Calculations on trigonal OsLaSrO6 [P-31c] with r²SCAN yield an energy above the convex hull of 95 meV per atom, an E_coh of 5.72 eV/atom, a DOS at the Fermi level of 0.49 per eV per atom, a Sommerfeld parameter γ from the bare DOS at EF of 10.35 mJ/(mol K²), a theoretical density of 6.08 g/cm^3 and an E_form (SOC) of -2.289 eV/atom.

With r²SCAN, we obtain for CuNiF5 [P-1] an energy above the convex hull of 51 meV per atom, an E_coh of 3.71 eV/atom, a DOS at the Fermi level of 0.16 per eV per atom, a Sommerfeld parameter γ from the bare DOS at EF of 2.59 mJ/(mol K²) and a theoretical density of 4.40 g/cm^3.